According to r2SCAN+U+rVV10, with HSE06's ε∞, MnMoO6Te (P2_12_12) has a maximum phonon frequency ω_max at Γ (with NAC) of 980 cm-1 and a maximum principal refractive index n_max of 2.17. According to r2SCAN+U, with HSE06's ε∞, CuO4TiZn (Imma) has a maximum phonon frequency ω_max at Γ (with NAC) of 698 cm-1 and a static birefringence of 7.77. At the r2SCAN+U, with HSE06's ε∞ level, HfO4V (P2/c) shows a maximum phonon frequency ω_max at Γ (with NAC) of 849 cm-1.